Calculated properties

[DFT (LDA)] Al2Te3 in I41md: unit-cell volume (Z = 4) = 671.0 Å³
[r2SCAN+U] tetragonal Ru4CuSr10O20 in I4/m: volume of the unit cell = 961.8 Å³, number of atoms in the cell = 70
[DFT (r2SCAN)] In3O3N in R-3m: conventional cell volume (hexagonal axes) = 575.8 Å³, number of formula units Z = 6, volume per atom = 13.71 Å³
[rev-vdW-DF2] monoclinic ZnPb2O2Cl2 in C2/m: unit cell volume = 282.3 Å³, number of atoms in the cell = 14, volume per atom = 20.16 Å³
[DFT (r2SCAN)] orthorhombic Ir3YSi2 in Imma: cell volume (Z = 4) = 383.3 Å³
[DFT (LDA)] rhombohedral Al2AsSb in R3m: unit cell volume (hexagonal axes) = 606.9 Å³, number of formula units Z = 6, volume per atom = 25.29 Å³
[DFT (r2SCAN)] orthorhombic PdMnSr2Si in Cmcm: unit cell volume = 501.0 Å³, number of atoms in the cell = 20
[HSE06+D3] chalcopyrite CuGaTe2 in I-42d: unit cell volume (Z = 4) = 419.8 Å³
[GFN1-xTB (tight binding)] rhombohedral Ga4InP3As2 in R3m: volume of the unit cell (hexagonal axes) = 702.6 Å³, number of atoms in the cell = 30
[DFT (LDA)] tetragonal Co2IrNb in P4/mmm: unit-cell volume (4 atoms) = 50.13 Å³
[DFT (r2SCAN)] L12 Pt3Tm: volume of the unit cell = 66.84 Å³, number of formula units Z = 1
[PBE+D3(BJ)] trigonal Mo3WS7Se in P3m1: unit cell volume = 211.1 Å³, number of formula units Z = 1